DFT results

* MgCu5Au6 (Immm): r²SCAN unscreened intraband plasma energy 7.99 eV, minimum unscreened ħω_p over polarizations 7.61 eV, −Re(ε)/Im(ε) at a wavelength of 633 nm 2.1, solar absorptance αs (opaque) 20 %, fraction of daylight transmitted by a 10-nm-thick film 45 %, hyperbolic spectral bandwidth Δ(ħω) 0.00 eV
* ScSi₂Ti (Amm2): r²SCAN unscreened intraband plasma energy 3.17 eV, minimum unscreened ħω_p over polarizations 2.44 eV, lowest plasmon energy 17.44 eV, solar absorptance αs (opaque) 49 %, fraction of daylight transmitted by a 10-nm-thick film 26 %, hyperbolic spectral bandwidth Δ(ħω) 0.00 eV
* InSe₂Ta (P-6m2): r²SCAN unscreened intraband plasma energy 3.48 eV, minimum unscreened ħω_p over polarizations 2.74 eV, lowest plasmon energy 7.10 eV, solar absorptance αs (opaque) 57 %, fraction of daylight transmitted by a 10-nm-thick film 39 %, hyperbolic spectral bandwidth Δ(ħω) 0.06 eV
* Fe5Ni (P4/mmm): r²SCAN unscreened intraband plasma energy 6.65 eV, minimum unscreened ħω_p over polarizations 6.21 eV, lowest plasmon energy 8.75 eV, −Re(ε)/Im(ε) at a wavelength of 633 nm 0.14, solar absorptance αs (opaque) 36 %, fraction of daylight transmitted by a 10-nm-thick film 22 %
* Co₃FeIr₄ (I4/mmm): r²SCAN unscreened intraband plasma energy 5.97 eV, minimum unscreened ħω_p over polarizations 5.07 eV, −Re(ε)/Im(ε) at a wavelength of 633 nm 0.55, solar absorptance αs (opaque) 25 %, fraction of daylight transmitted by a 10-nm-thick film 10 %, hyperbolic spectral bandwidth Δ(ħω) 0.00 eV
* B2 AgMg: r²SCAN unscreened intraband plasma energy 8.62 eV, lowest plasmon energy 8.05 eV, −Re(ε)/Im(ε) at a wavelength of 633 nm 0.47, solar absorptance αs (opaque) 18 %, fraction of daylight transmitted by a 10-nm-thick film 19 %, interband ε2 averaged over 800–2500 nm 10
* BaPt₅Si₂ (Immm): r²SCAN unscreened intraband plasma energy 4.01 eV, minimum unscreened ħω_p over polarizations 2.95 eV, lowest plasmon energy 14.93 eV, −Re(ε)/Im(ε) at a wavelength of 633 nm 0.15, solar absorptance αs (opaque) 42 %, fraction of daylight transmitted by a 10-nm-thick film 26 %
* MgV4Ir5 (P4/mmm): r²SCAN unscreened intraband plasma energy 5.31 eV, minimum unscreened ħω_p over polarizations 4.29 eV, lowest plasmon energy 13.26 eV, solar absorptance αs (opaque) 37 %, fraction of daylight transmitted by a 10-nm-thick film 13 %, hyperbolic spectral bandwidth Δ(ħω) 0.00 eV